Simulation summary

Ge on Sb's site in Ca2AuSb (Fm-3m) (in the growth that favours it most) was studied in r2SCAN+rVV10 with HSE06 band edges, where its formation energy ΔEf with the Fermi level at the center of the bandgap equals 0.18 eV.
Within r2SCAN+rVV10 with HSE06 band edges, Se vacancy in Tl3BSe3 (P21/m) (site 4f at 0.25 0.58 0.17, in the growth that favours it most) (remark: further charges may be stable) is found to have a formation energy ΔEf with the Fermi level at the center of the bandgap of 2.08 eV.
The Fᵢ defect in beta-barium pentafluoroaluminate (in the growth regime where the defect forms most readily) was studied in r2SCAN with HSE06 band edges, where its formation energy ΔEf with the Fermi level at the center of the bandgap equals -0.14 eV.
Interstitial S in Sb4Se3S3 (Pmc21) (in the growth that favours it most) was studied in r2SCAN+rVV10 with HSE06 band edges, where its formation energy ΔEf with the Fermi level at the center of the bandgap equals 1.00 eV.
Within r2SCAN with HSE06 band edges, the Bi_{Tb} defect in TbBi₂O₄Br (P4/mmm) (in the growth regime where the defect forms most readily) (remark: further charges may be stable) is found to have a formation energy ΔEf with the Fermi level at the center of the bandgap of -0.02 eV.
Within r2SCAN+rVV10 with HSE06 band edges, the V_{La} defect in BaLaAuSeS₂ (Cmcm) (in the growth regime where the defect forms most readily) is found to have a formation energy ΔEf with the Fermi level at the center of the bandgap of 1.19 eV.
In on Ga's site in InGa2Sb3 (Cc) (site 4a at 0.5 0.25 1.0, in the growth that favours it most) was studied in r2SCAN+rVV10 with HSE06 band edges, where its formation energy ΔEf with the Fermi level at the center of the bandgap equals 0.05 eV.
The V_{Cu} defect in Cu₂CdGeTe₃S (Cm) (in the growth regime where the defect forms most readily) was studied in r2SCAN+rVV10 with HSE06 band edges, where its formation energy ΔEf with the Fermi level at the center of the bandgap equals 0.00 eV.
Within r2SCAN+rVV10 with HSE06 band edges, the N_{Se} defect in Ge₄Se₃S (P1̄) (2i site, fractional coordinates 0.3, 0.81, 0.85, growth regime where this defect forms most readily) (remark: further charges may be stable) is found to have a formation energy ΔEf with the Fermi level at the center of the bandgap of 1.72 eV.
The P_{Zn} defect in Mg₂ZnP₂ (P3m1) (in the growth regime where the defect forms most readily) was studied in r2SCAN with HSE06 band edges, where its formation energy ΔEf with the Fermi level at the center of the bandgap equals 2.39 eV.
The Tb_{Sr} defect in BaSr₃O₄ (Cmmm) (2b position, fractional coordinates 0.5, 0, 0, optimal growth conditions for forming the defect) was studied in r2SCAN with HSE06 band edges, where its formation energy ΔEf with the Fermi level at the center of the bandgap equals -1.58 eV.
Within r2SCAN+rVV10 with HSE06 band edges, the Al_{Be} defect in Hg₄BeSe₅ (I4̄) (in the growth regime where the defect forms most readily) (remark: Its formation energy is below zero at every Fermi level, so either the crystal takes up this defect in bulk, or a competing phase that would limit it isn't listed) is found to have a formation energy ΔEf with the Fermi level at the center of the bandgap of -0.56 eV.
The V_{Se} defect in pyrite-type MgSe₂ (in the growth regime where the defect forms most readily) was studied in r2SCAN with HSE06 band edges, where its formation energy ΔEf with the Fermi level at the center of the bandgap equals 1.28 eV.
Within r2SCAN with HSE06 band edges, the V_{Se} defect in wurtz-kesterite Li₂ZnSnSe₄ (2a position (0.87, 0.35, 0.75), optimal growth conditions for forming this defect) (remark: further charges may be stable) is found to have a formation energy ΔEf with the Fermi level at the center of the bandgap of 1.20 eV.
Within r2SCAN with HSE06 band edges, the S_{Zn} defect in defect chalcopyrite zinc thiogallate (in the growth regime where the defect forms most readily) (remark: further charges may be stable) is found to have a formation energy ΔEf with the Fermi level at the center of the bandgap of 1.93 eV.
Within r2SCAN with HSE06 band edges, N on Si's site in gamma-Si3N4 (Fd-3m) (site 8a at 0.12 0.12 0.12, in the growth that favours it most) (remark: further charges may be stable) is found to have a formation energy ΔEf with the Fermi level at the center of the bandgap of 10.11 eV.
The Al_{Ge} defect in Ca₃Ge₄ (P6₃/m) (lattice site 6h, frac. coords 0.37 0.06 0.25, in the growth limit where the defect forms most readily) was studied in r2SCAN with HSE06 band edges, where its formation energy ΔEf with the Fermi level at the center of the bandgap equals 0.64 eV.
Within r2SCAN with HSE06 band edges, the V_{S} defect in BaAl₄S₇ (Pmn2₁) (2a position (0, 0.86, 0.52), optimal growth conditions for forming this defect) (remark: further charges may be stable) is found to have a formation energy ΔEf with the Fermi level at the center of the bandgap of 1.19 eV.
Within r2SCAN with HSE06 band edges, the Li_{Ca} defect in Ca₅Ge₃O₁₁ (P1̄) (2i site, fractional coordinates 0.07, 0.45, 0.75, growth regime where this defect forms most readily) is found to have a formation energy ΔEf with the Fermi level at the center of the bandgap of 0.54 eV.
The Ge_{B} defect in lithium metaborate (I4̄2d) (in the growth regime where the defect forms most readily) was studied in r2SCAN with HSE06 band edges (remark: further charges may be stable), where its formation energy ΔEf with the Fermi level at the center of the bandgap equals 2.55 eV.
The Mg_{U} defect in Sr₂MgUO₆ (P2₁/c) (in the growth regime where the defect forms most readily) was studied in r2SCAN with HSE06 band edges, where its formation energy ΔEf with the Fermi level at the center of the bandgap equals 4.65 eV.
Within r2SCAN with HSE06 band edges, the C_{As} defect in CuAu-ordered Ga₂AsP (in the growth regime where the defect forms most readily) is found to have a formation energy ΔEf with the Fermi level at the center of the bandgap of 1.21 eV.
Within r2SCAN+rVV10 with HSE06 band edges, the Ca_{Na} defect in RbNaS (P4/nmm) (in the growth regime where the defect forms most readily) (remark: further charges may be stable) is found to have a formation energy ΔEf with the Fermi level at the center of the bandgap of -0.30 eV.
Within r2SCAN with HSE06 band edges, the F_{O} defect in SrAl₂Sb₂O₇ (R32) (3b position, fractional coordinates 0, 0, 0.5, optimal growth conditions for forming the defect) (remark: further charges may be stable) is found to have a formation energy ΔEf with the Fermi level at the center of the bandgap of 1.09 eV.
Within r2SCAN with HSE06 band edges, the F_{O} defect in titanium pyroarsenate (C2/c) (Wyckoff position 8f (0.11, 0.18, 0.13), at the chemical potential limit most favorable to the defect) is found to have a formation energy ΔEf with the Fermi level at the center of the bandgap of 0.24 eV.
Within r2SCAN with HSE06 band edges, Al on Si's site in Ir3Si5 (P21/c) (site 4e at 0.14 0.11 0.89, in the growth that favours it most) is found to have a formation energy ΔEf with the Fermi level at the center of the bandgap of -0.18 eV.
Within r2SCAN with HSE06 band edges, the F_{O} defect in scandium selenite (P6₃/m) (12i site, fractional coordinates 0.17, 0.75, 0.58, growth regime where this defect forms most readily) is found to have a formation energy ΔEf with the Fermi level at the center of the bandgap of 1.39 eV.
Within r2SCAN with HSE06 band edges, the Zr_{Y} defect in YCuSe₂ (P2/m) (Wyckoff position 1f (0, 0.5, 0.5), growth conditions most favorable for the defect) is found to have a formation energy ΔEf with the Fermi level at the center of the bandgap of 0.49 eV.
F vacancy in NaAgZnF4 (Imma) (site 8i at 0.23 0.25 0.04, in the growth that favours it most) was studied in r2SCAN with HSE06 band edges, where its formation energy ΔEf with the Fermi level at the center of the bandgap equals 1.63 eV.
Within r2SCAN with HSE06 band edges, the Mg_{Li} defect in ilmenite-type LN (R3̄) (in the growth regime where the defect forms most readily) (remark: further charges may be stable) is found to have a formation energy ΔEf with the Fermi level at the center of the bandgap of -0.36 eV.
Interstitial H in Ag2SeO3 (P21/c) (in equilibrium with the phases into which the crystal would decompose) was studied in r2SCAN with HSE06 band edges (remark: further charges may be stable), where its formation energy ΔEf with the Fermi level at the center of the bandgap equals 1.11 eV.
Within r2SCAN+rVV10 with HSE06 band edges, the Y_{Ba} defect in BaY₂Te₄ (Pnma) (in the growth regime where the defect forms most readily) is found to have a formation energy ΔEf with the Fermi level at the center of the bandgap of 0.20 eV.